formula; symmetry; theory; result
WTiP2; Imm2; DFT-r2SCAN; "plasma frequency 1.48 eV; rms Fermi velocity 4.19 ×10⁵ m/s; resistivity times mean free path 104 ×10⁻¹⁶ Ω m²; lowest plasma frequency 0.88 eV; highest plasma frequency 1.94 eV; resistivity times mean free path along best axis 65.6 ×10⁻¹⁶ Ω m²"
Cu4Sc3Ge2Si2; Immm; DFT-r2SCAN; "plasma frequency 3.15 eV; rms Fermi velocity 5.32 ×10⁵ m/s; resistivity times mean free path 28.7 ×10⁻¹⁶ Ω m²; lowest plasma frequency 2.40 eV; highest plasma frequency 3.85 eV; resistivity times mean free path along best axis 21.4 ×10⁻¹⁶ Ω m²"
ScNi4Ga; F-43m; DFT-r2SCAN; "plasma frequency 3.64 eV; rms Fermi velocity 2.92 ×10⁵ m/s; resistivity times mean free path 11.4 ×10⁻¹⁶ Ω m²"
PtPdNb; Cmcm; DFT-r2SCAN; "plasma frequency 5.43 eV; rms Fermi velocity 6.16 ×10⁵ m/s; resistivity times mean free path 10.7 ×10⁻¹⁶ Ω m²; lowest plasma frequency 3.84 eV; highest plasma frequency 7.54 eV; resistivity times mean free path along best axis 5.58 ×10⁻¹⁶ Ω m²"
Pt4HfCa3; P4/mmm; DFT-r2SCAN; "plasma frequency 4.37 eV; rms Fermi velocity 6.12 ×10⁵ m/s; resistivity times mean free path 17.4 ×10⁻¹⁶ Ω m²; lowest plasma frequency 3.27 eV; highest plasma frequency 4.82 eV; resistivity times mean free path along best axis 15.2 ×10⁻¹⁶ Ω m²"
Ni5Sr2Ge4; Fmmm; DFT-r2SCAN; "plasma frequency 3.73 eV; rms Fermi velocity 3.67 ×10⁵ m/s; resistivity times mean free path 13.8 ×10⁻¹⁶ Ω m²; lowest plasma frequency 3.07 eV; highest plasma frequency 4.41 eV; resistivity times mean free path along best axis 10.8 ×10⁻¹⁶ Ω m²"
BaScMgSn2; I-4m2; DFT-r2SCAN; "plasma frequency 2.37 eV; rms Fermi velocity 3.08 ×10⁵ m/s; resistivity times mean free path 28.9 ×10⁻¹⁶ Ω m²; lowest plasma frequency 1.79 eV; highest plasma frequency 3.22 eV; resistivity times mean free path along best axis 16.8 ×10⁻¹⁶ Ω m²"
Sn2GaY; I4/mmm; DFT-r2SCAN; "plasma frequency 5.44 eV; rms Fermi velocity 9.13 ×10⁵ m/s; resistivity times mean free path 16.1 ×10⁻¹⁶ Ω m²; lowest plasma frequency 4.72 eV; highest plasma frequency 5.76 eV; resistivity times mean free path along best axis 15.0 ×10⁻¹⁶ Ω m²"
Ni3Bi4; C2/m; DFT-r2SCAN; "plasma frequency 4.91 eV; rms Fermi velocity 5.86 ×10⁵ m/s; resistivity times mean free path 12.9 ×10⁻¹⁶ Ω m²; lowest plasma frequency 3.78 eV; highest plasma frequency 5.76 eV; resistivity times mean free path along best axis 10.1 ×10⁻¹⁶ Ω m²"
WMoSn; I4/mmm; DFT-r2SCAN; "plasma frequency 3.11 eV; rms Fermi velocity 5.15 ×10⁵ m/s; resistivity times mean free path 26.7 ×10⁻¹⁶ Ω m²; lowest plasma frequency 1.08 eV; highest plasma frequency 3.74 eV; resistivity times mean free path along best axis 18.6 ×10⁻¹⁶ Ω m²"
TiMo2Al; F-43m; DFT-r2SCAN; "plasma frequency 3.76 eV; rms Fermi velocity 3.03 ×10⁵ m/s; resistivity times mean free path 11.7 ×10⁻¹⁶ Ω m²"
Hf3Co2Ir; P4/mmm; DFT-r2SCAN; "plasma frequency 4.21 eV; rms Fermi velocity 4.56 ×10⁵ m/s; resistivity times mean free path 13.5 ×10⁻¹⁶ Ω m²; lowest plasma frequency 2.98 eV; highest plasma frequency 4.71 eV; resistivity times mean free path along best axis 11.1 ×10⁻¹⁶ Ω m²"
FeNb3N; Cmcm; DFT-r2SCAN; "plasma frequency 2.34 eV; rms Fermi velocity 2.10 ×10⁵ m/s; resistivity times mean free path 20.9 ×10⁻¹⁶ Ω m²; lowest plasma frequency 2.18 eV; highest plasma frequency 2.56 eV; resistivity times mean free path along best axis 17.9 ×10⁻¹⁶ Ω m²"
Co5Fe3; Cmmm; DFT-r2SCAN; "plasma frequency 7.25 eV; rms Fermi velocity 5.84 ×10⁵ m/s; resistivity times mean free path 7.26 ×10⁻¹⁶ Ω m²; lowest plasma frequency 7.07 eV; highest plasma frequency 7.34 eV; resistivity times mean free path along best axis 6.80 ×10⁻¹⁶ Ω m²"
In9Ni2; P2/m; DFT-r2SCAN; "plasma frequency 5.41 eV; rms Fermi velocity 8.03 ×10⁵ m/s; resistivity times mean free path 14.3 ×10⁻¹⁶ Ω m²; lowest plasma frequency 4.97 eV; highest plasma frequency 6.07 eV; resistivity times mean free path along best axis 11.2 ×10⁻¹⁶ Ω m²"
AlCuSc4; Cm; DFT-r2SCAN; "plasma frequency 2.58 eV; rms Fermi velocity 3.10 ×10⁵ m/s; resistivity times mean free path 24.3 ×10⁻¹⁶ Ω m²; lowest plasma frequency 1.40 eV; highest plasma frequency 3.73 eV; resistivity times mean free path along best axis 12.7 ×10⁻¹⁶ Ω m²"
ordered RhGe0.75Si0.25; Pm; DFT-r2SCAN; "plasma frequency 3.47 eV; rms Fermi velocity 3.88 ×10⁵ m/s; resistivity times mean free path 16.8 ×10⁻¹⁶ Ω m²; lowest plasma frequency 1.97 eV; highest plasma frequency 4.92 eV; resistivity times mean free path along best axis 8.86 ×10⁻¹⁶ Ω m²"
CoNi14Ru; Amm2; DFT-r2SCAN; "plasma frequency 4.45 eV; rms Fermi velocity 2.81 ×10⁵ m/s; resistivity times mean free path 8.88 ×10⁻¹⁶ Ω m²; lowest plasma frequency 3.99 eV; highest plasma frequency 4.70 eV; resistivity times mean free path along best axis 7.63 ×10⁻¹⁶ Ω m²"
ordered CaMg0.5Zn0.5; P4/mmm; DFT-r2SCAN; "plasma frequency 5.58 eV; rms Fermi velocity 6.92 ×10⁵ m/s; resistivity times mean free path 11.6 ×10⁻¹⁶ Ω m²; lowest plasma frequency 5.24 eV; highest plasma frequency 5.74 eV; resistivity times mean free path along best axis 11.3 ×10⁻¹⁶ Ω m²"
Al3ZnMg2; R-3m; DFT-r2SCAN; "plasma frequency 8.44 eV; rms Fermi velocity 10.6 ×10⁵ m/s; resistivity times mean free path 7.79 ×10⁻¹⁶ Ω m²; lowest plasma frequency 7.57 eV; highest plasma frequency 8.84 eV; resistivity times mean free path along best axis 7.25 ×10⁻¹⁶ Ω m²"
Bi3In8Ba3; Immm; r2SCAN+rVV10; "plasma frequency 3.39 eV; rms Fermi velocity 6.12 ×10⁵ m/s; resistivity times mean free path 28.0 ×10⁻¹⁶ Ω m²; lowest plasma frequency 2.25 eV; highest plasma frequency 3.99 eV; resistivity times mean free path along best axis 21.8 ×10⁻¹⁶ Ω m²"
ZrTaAg; P4/nmm; DFT-r2SCAN; "plasma frequency 4.69 eV; rms Fermi velocity 4.37 ×10⁵ m/s; resistivity times mean free path 10.2 ×10⁻¹⁶ Ω m²; lowest plasma frequency 3.94 eV; highest plasma frequency 5.02 eV; resistivity times mean free path along best axis 8.66 ×10⁻¹⁶ Ω m²"
Y3ScSb2; Immm; r2SCAN+rVV10; "plasma frequency 2.84 eV; rms Fermi velocity 3.03 ×10⁵ m/s; resistivity times mean free path 20.6 ×10⁻¹⁶ Ω m²; lowest plasma frequency 2.22 eV; highest plasma frequency 3.30 eV; resistivity times mean free path along best axis 15.6 ×10⁻¹⁶ Ω m²"
Mn6V5Nb; Cmmm; DFT-r2SCAN; "plasma frequency 4.39 eV; rms Fermi velocity 4.05 ×10⁵ m/s; resistivity times mean free path 11.3 ×10⁻¹⁶ Ω m²; lowest plasma frequency 4.31 eV; highest plasma frequency 4.47 eV; resistivity times mean free path along best axis 10.9 ×10⁻¹⁶ Ω m²"